Computed values

At the r2SCAN+rVV10 shifted to the HSE06 gap level, Nb(AsF6)F4 [P-1] shows a refractive index in the long-wavelength limit of 1.50, an ε∞ of 2.25, a RI at 589 nm of 1.51, an optical anisotropy Δn in the long-wavelength limit of 0.038, a Δn(589 nm) of 0.040 and a constringence of 66.
At the r2SCAN level, GaAlBi [P-1] shows an E_f of 0.14 eV atom⁻¹.
According to MACE-MPA-0 (machine-learned potential), BaOsGeO6 [P312] has a mean atomic volume of 15.2 A^3/atom.
According to PBEsol, MgZn2Sb2 [P-3m1] has a lowest zone-center optical phonon frequency (negative if imaginary) of 42.56 1/cm.
At the r2SCAN+U level, NiTaO4 [P2/c] shows a B0 of 188 GPa.
According to r2SCAN+rVV10 with HSE06 band edges, O on I's site in ThNI [P4/nmm] (in the growth that favours it most) has a formation energy for EF in the middle of the band gap of 2.43 eV.
At the r2SCAN level, Rb2BaP2O7 [R32] shows an energy above hull (E_hull) of 54 meV/atom, a cohesive energy (E_coh) of 5.16 eV atom⁻¹ and a ρ_calc of 3.54 g/cc.
At the r2SCAN+rVV10 level, K3Ce3SnSe8 [R-3m] shows a free-carrier plasma frequency of 1.20 eV, a root-mean-square Fermi velocity of 1.24 ×10⁵ m/s, a ρλ of 113 ×10⁻¹⁶ Ω m², a min. plasma freq. of 0.25 eV, an ωp,max of 1.45 eV and a ρ × λ (best axis) of 76.8 ×10⁻¹⁶ Ω m².
At the r2SCAN+rVV10 with HSE06 band edges level, Ga vacancy in AgMg2GaTe4 [I-42m] shows a zero-phonon line energy E_ZPL for capture of an electron by the defect with charge 0 of 1.25 eV, a reorganization energy for electron capture by the q = 0 defect of 1.11 eV, an average phonon energy ⟨ħω⟩ for electron trapping at a defect of charge 0 of 15 meV, a lower bound to the Huang-Rhys S factor for electron capture at a centre in charge state 0 of 76.5 and a classical barrier for nonradiative electron capture in the 0 charge state of 0.00 eV.
At the HSE06 level, LiBSe2 [P-4m2] shows a calculated energy gap of 2.08 eV.
According to HSE06, an antimony-for-tellurium substitution (site 1 of 4) in Cd6HgSe3Te4 [Imm2] (1/8 substitution) (remark: doubtful: it includes the strain energy of another functional's geometry) has an energy of substitution of 1.97 eV.
At the r2SCAN+rVV10 level, BaCaRh2Ge2 [P4mm] shows an average Bader charge of Ba of 1.06 e, an average Bader charge of Ca of 1.28 e, an average Bader charge of Rh of -0.65 e and an average Bader charge of Ge of -0.52 e.